Computed values

According to r2SCAN, ErPt$_{3}$ (Pm-3m) has a unit-cell volume of 67.24 Å³ and a number of atoms in the cell of 4.
According to PET-OMat-S (machine-learned potential), AuNNi$_{2}$Zn (P4/mmm) has a unit cell volume (5 atoms) of 59.97 Å³ and a volume per atom of 11.99 Å³.
At the LAK level, CoNi$_{4}$Si$_{10}$ (R-3m) shows a cell volume (hexagonal axes) of 587.7 Å³ and a number of atoms in the cell of 45.
At the r2SCAN+rVV10 level, C8H8OS (P21/c) shows a cell volume of 691.9 Å³, a number of formula units Z of 4 and a volume per atom of 9.610 Å³.
According to r2SCAN+D4, In4Ga2P3Sb3 (Pmm2) has a conventional cell volume (Z = 1) of 334.0 Å³.
According to LDA, Cs2K2CdAsP (R3m) has a cell volume V (hexagonal axes, Z = 3) of 803.4 Å³.
At the r2SCAN level, MgS$_{4}$Ta$_{2}$ (Pmma) shows a unit cell volume (Z = 2) of 250.0 Å³.
According to PBEsol, β-AlPt has a conventional cell volume of 28.67 Å³ and a number of atoms in the cell of 2.
According to r2SCAN, F$_{6}$IrTl (R-3) has a cell volume (hexagonal axes) of 373.9 Å³ and a number of atoms in the cell of 24.
At the PBEsol level, Mn$_{3}$P (Cmcm) shows a conventional cell volume of 176.6 Å³, a number of atoms in the cell of 16 and a volume per atom of 11.04 Å³.
According to SevenNet-0 (machine-learned potential), MoNb (Pm-3m) has a cell volume (Z = 1) of 34.04 Å³ and a volume per atom of 17.02 Å³.
At the PBEsol level, Mg2PI (R3m) shows a cell volume V (hexagonal axes, 12 atoms) of 356.0 Å³.
At the SevenNet-l3i5 (machine-learned potential) level, Ag$_{4}$La$_{3}$LuO$_{4}$ (I4mm) shows a volume of the conventional unit cell (Z = 2) of 515.2 Å³.
At the r2SCAN+rVV10 level, As$_{3}$Se$_{6}$Te (P2$_{1}$/m) shows a unit-cell volume (Z = 2) of 509.0 Å³ and a volume per atom of 25.45 Å³.
According to PBE+D3(BJ), GaInS$_{2}$ (R3m) has a unit cell volume (hexagonal axes) of 284.6 Å³, a number of atoms in the cell of 12 and a volume per atom of 23.71 Å³.
At the r2SCAN+D4 level, Al$_{4}$Sb$_{2}$Te$_{3}$ (Imm2) shows a unit-cell volume of 556.9 Å³ and a number of atoms in the cell of 18.